First-principles data

r2SCAN gives ordered Sc0.25Al0.75N (#8) (remark: signs depend on the cell's orientation) a 62 component of the linear electro-optic tensor r of 0.30 pm/V, a 21 component of the linear electro-optic tensor r of 0.26 pm/V, a 13 component of the linear electro-optic tensor r of 0.25 pm/V and a 51 component of the linear electro-optic tensor r of 0.23 pm/V.

r2SCAN gives Pb2B2O5 (P1) (remark: signs depend on the cell's orientation) a 61 component of the linear electro-optic tensor r of -0.17 pm/V, a 42 component of the linear electro-optic tensor r of 0.16 pm/V, a 62 component of the linear electro-optic tensor r of 0.05 pm/V, a 53 component of the linear electro-optic tensor r of 0.05 pm/V, a 32 component of the linear electro-optic tensor r of 0.02 pm/V and a 22 component of the linear electro-optic tensor r of -0.01 pm/V.

r2SCAN gives Ba2Ge5Si3O18 (P-6) (remark: signs depend on the cell's orientation) a 22 component of the linear electro-optic tensor r of -1.01 pm/V and a 11 component of the linear electro-optic tensor r of -0.06 pm/V.

r2SCAN and r2SCAN+rVV10 gives ordered Sn0.75Ge0.25S (#6) (remark: signs depend on the cell's orientation) a 21 component of the linear electro-optic tensor r of -0.57 pm/V, a 31 component of the linear electro-optic tensor r of -0.51 pm/V, a 53 component of the linear electro-optic tensor r of -0.35 pm/V and a 42 component of the linear electro-optic tensor r of -0.24 pm/V.

r2SCAN gives RbBe2F5 (C2) (remark: signs depend on the cell's orientation) a 22 component of the linear electro-optic tensor r of -0.06 pm/V and a 61 component of the linear electro-optic tensor r of -0.05 pm/V.

r2SCAN predicts that ordered PbZr0.75Ti0.25O3 (#1) (remark: signs depend on the cell's orientation) has a 63 component of the linear electro-optic tensor r of 1.77 pm/V, a 53 component of the linear electro-optic tensor r of 1.10 pm/V, a 52 component of the linear electro-optic tensor r of 0.75 pm/V, a 62 component of the linear electro-optic tensor r of -0.71 pm/V, a 21 component of the linear electro-optic tensor r of -0.64 pm/V and a 31 component of the linear electro-optic tensor r of -0.13 pm/V.

r2SCAN predicts that Zr4O5N2 (I4cm) (remark: signs depend on the cell's orientation) has a 13 component of the linear electro-optic tensor r of -0.57 pm/V, a 33 component of the linear electro-optic tensor r of -0.40 pm/V and a 51 component of the linear electro-optic tensor r of -0.21 pm/V.

r2SCAN and r2SCAN+rVV10 gives SrCl2·6H2O (#150) (remark: signs depend on the cell's orientation) a 11 component of the linear electro-optic tensor r of -0.80 pm/V and a 41 component of the linear electro-optic tensor r of 0.67 pm/V.

r2SCAN and r2SCAN+rVV10 gives CaBr2·6H2O (#150) (remark: signs depend on the cell's orientation) a 41 component of the linear electro-optic tensor r of 0.79 pm/V and a 11 component of the linear electro-optic tensor r of -0.60 pm/V.

r2SCAN and r2SCAN+rVV10 predicts that S2Se (#1) (remark: signs depend on the cell's orientation) has a 62 component of the linear electro-optic tensor r of 4.80 pm/V, a 21 component of the linear electro-optic tensor r of 2.81 pm/V, a 22 component of the linear electro-optic tensor r of 2.41 pm/V, a 52 component of the linear electro-optic tensor r of -2.01 pm/V, a 63 component of the linear electro-optic tensor r of -1.64 pm/V and a 41 component of the linear electro-optic tensor r of -1.23 pm/V.

r2SCAN predicts that Ca5Al6O14 (Cmc21) (remark: signs depend on the cell's orientation) has a 51 component of the linear electro-optic tensor r of 0.64 pm/V, a 23 component of the linear electro-optic tensor r of -0.25 pm/V, a 42 component of the linear electro-optic tensor r of 0.22 pm/V, a 13 component of the linear electro-optic tensor r of 0.18 pm/V and a 33 component of the linear electro-optic tensor r of -0.06 pm/V.

r2SCAN gives MgInGaF6 (P312) (remark: signs depend on the cell's orientation) a 22 component of the linear electro-optic tensor r of -1.43 pm/V and a 41 component of the linear electro-optic tensor r of 0.98 pm/V.

r2SCAN predicts that CdCu2S4Si (#31) (remark: signs depend on the cell's orientation) has a 33 component of the linear electro-optic tensor r of -1.44 pm/V, a 51 component of the linear electro-optic tensor r of 0.70 pm/V, a 23 component of the linear electro-optic tensor r of 0.62 pm/V, a 42 component of the linear electro-optic tensor r of 0.49 pm/V and a 13 component of the linear electro-optic tensor r of 0.31 pm/V.

r2SCAN gives Ge-III (remark: signs depend on the cell's orientation) a 41 component of the linear electro-optic tensor r of -0.07 pm/V.